{"compound": "Sr4Ta2O9", "space_group": "No. 14", "method": "r²SCAN", "electron band mass [m_e]": 1.10}
{"compound": "Au2SbAsS4", "space_group": "No. 1", "method": "HSEsol", "computed direct band gap [eV]": 2.274}
{"compound": "Li4Ca2MgSi2N6", "space_group": "No. 12", "system": "temperature: 300, mass of: Si, mass: 72.6", "method": "Boltzmann equation in r2SCAN, with Si's mass set to 72.6", "coherence fraction κC/(κP + κC) at 300 K from r2SCAN BTE calculations with one element's mass modified [%]": 5.00, "four-phonon scattering fraction for heat-carrying modes at 300 K from the Boltzmann transport equation with r2SCAN and an altered atomic mass for one element [%]": 6.0, "κ-weighted median phonon MFP at 300 K with mass substitution on one element (Boltzmann transport, r2SCAN meta-GGA) [nm]": 34.7, "a-axis lattice thermal conductivity κ_lat at 300 K with mass substitution on one element (r2SCAN, phonon BTE) [W/(m K)]": 7.91, "κl,b (300 K, BTE, r2SCAN, mass substitution on one element) [W/(m K)]": 7.59, "phonon thermal conductivity in the c direction at 300 K from the BTE with r2SCAN force constants and one element assigned a different mass [W/(m K)]": 8.78}
{"compound": "Y2AuZn5", "space_group": "Cmcm", "method": "r²SCAN", "Zn–Zn nearest-neighbor distance [Å]": 2.46, "Au–Zn nearest-neighbor distance [Å]": 2.55, "Y–Zn nearest-neighbor distance [Å]": 3.02}
{"compound": "Y4Ge3S12", "space_group": "No. 161", "method": "r2SCAN shifted to the HSE06 gap", "long-wavelength refractive index": 2.56, "ε∞": 6.53, "n at 589 nm": 2.71, "long-wavelength birefringence": 0.012, "birefringence at 589 nm": 0.009, "Vd": 13}
{"compound": "Y2In3Si2", "space_group": "C2/m", "method": "r²SCAN", "width of the photon-energy range with hyperbolic dispersion [eV]": 0.00, "mean imaginary dielectric constant ε₂ due to interband transitions at wavelengths of 800 to 2500 nm": 42}
{"compound": "CsLuCl2Br2", "space_group": "No. 160", "system": "at a pressure of 2 GPa", "method": "PBEsol", "hole effective mass mh* harmonically averaged over directions [m_e]": 1.453}
{"compound": "Sr2RuTaO6", "space_group": "No. 225", "method": "r²SCAN", "saturation magnetic polarisation Js [T]": 0.092, "spin polarization of the density of states at the Fermi level [%]": -100}
{"compound": "Rb2CdFCl3", "space_group": "Immm", "method": "PET-MAD-S 1.6 (machine-learned potential)", "VRH shear modulus G [GPa]": 10.99, "Hill Young's modulus EH [GPa]": 29.07, "Poisson's ratio (Voigt–Reuss–Hill average)": 0.323, "polycrystalline P-wave velocity [km s⁻¹]": 3.453, "polycrystalline transverse sound velocity [km s⁻¹]": 1.767, "θD from the mean sound velocity [K]": 195.1}
{"compound": "BaSrMgZnN", "space_group": "No. 47", "system": "periodic 3/3 multilayer", "method": "HSE12", "computed VBM–CBM gap [eV]": 0.00}
{"compound": "TbZnSn2", "space_group": "No. 129", "method": "r²SCAN", "D(EF) [per eV per atom]": 0.38}
{"compound": "Ta4Co5Sb5", "space_group": "No. 82", "system": "neutral vacant Ta site, 28 atoms/cell", "method": "LDA", "remark": "doubtful", "computed largest energy gap near the Fermi level [eV]": 0.515}
{"compound": "huntite-type YGa3(BO3)4", "method": "r²SCAN", "Y phonon band center [1/cm]": 166, "Ga phonon band center [1/cm]": 237, "B phonon band center [1/cm]": 908, "O phonon band center [1/cm]": 529}
{"compound": "monoclinic HfO2", "system": "N–F complex (N_O–F_O)", "method": "HSE06", "remark": "F_O–N_O(+6) may not be converged; shallow levels aren't counted", "maximum stable charge [e]": 6}
{"compound": "FeSn3", "space_group": "No. 142", "method": "r²SCAN", "density of states at the Fermi energy including spin-orbit interaction [per eV per atom]": 0.41}
{"compound": "BaLaRh2N2", "space_group": "No. 115", "method": "r²SCAN", "Vzz(Ba) [×10²¹ V/m²]": -13.1, "EFG asymmetry parameter η at the Ba site": 0.00, "absolute value of eQV_zz/h at the barium nucleus [MHz]": 74.5, "highest NQR transition frequency for Ba [MHz]": 37.2, "Vzz(La) [×10²¹ V/m²]": -5.12, "EFG asymmetry parameter η at the La site": 0.00}
{"compound": "ScMn6GaSn5", "space_group": "P-6m2", "method": "r²SCAN", "E_form [eV per atom]": -0.18}
{"compound": "Y6Ge2Se3S", "space_group": "C2/m", "method": "r²SCAN", "CIE L*": 63, "a* coordinate in CIELAB color space": 0.00, "color parameter b*": 3, "CIELAB chroma C*": 3}
{"compound": "C20H18N2O6", "space_group": "No. 2", "method": "r2SCAN+rVV10", "average net Bader charge per C atom [e]": 0.42, "average net Bader charge per H atom [e]": 0.06, "average net Bader charge per O atom [e]": -1.17, "average net Bader charge per N atom [e]": -1.23}
{"compound": "CrTh3N6", "space_group": "No. 36", "method": "r²SCAN", "average net Bader charge per Cr atom [e]": 1.79, "average net Bader charge per Th atom [e]": 2.50, "average net Bader charge per N atom [e]": -1.55}
{"compound": "NiCoCr4S8", "space_group": "No. 216", "method": "r²SCAN", "E_form [eV per atom]": -0.92}
{"compound": "Ti5WSb2", "space_group": "No. 115", "method": "PET-OMat-S (machine-learned potential)", "average volume per atom [Å^3/atom]": 17.4}
{"compound": "M'-YTaO4", "space_group": "No. 13", "system": "In on the Ta site, site fraction 1/4", "method": "HSE06", "remark": "doubtful: it includes the strain energy of another functional's geometry", "ΔE_sub [eV]": 9.55}
{"compound": "α-MoB(001)/cubic GaSb(110), fit 2", "method": "r2SCAN+rVV10", "remark": "this method failed a lab check: work of separation", "work of separation [J m-2]": 1.53}